Computed values

r2SCAN+rVV10 run on EuGd2Te4 in P2/m finished: magnetic moment = 21.0 μB/formula unit
DFT (r2SCAN) run on CuBe2GaSe4 in I-4 finished: magnetic moment = 0.00 μB/formula unit
DFT (r2SCAN) run on MnCo3Ge2O8 in Imma (remark: another spin order may be lower) finished: magnetic moment = 2.00 μB/formula unit
DFT-PBEsol run on Fe3Co in Cmmm finished: magnetic moment = 8.87 μB/formula unit
r2SCAN0 run on Ba2Si5O12 in P213 finished: magnetic moment = 0.00 μB/formula unit
PBE+D3 run on corundum-type Co4Nb2O9 (remark: D3 may have made this false; in its own antiferromagnetic order) finished: magnetic moment = 0.00 μB/formula unit
r2SCAN+rVV10 run on Sc13Hf15N29 in Cm finished: magnetic moment = 0.00 μB/formula unit
r2SCAN+rVV10 run on TeSe in P1 finished: magnetic moment = 0.00 μB/formula unit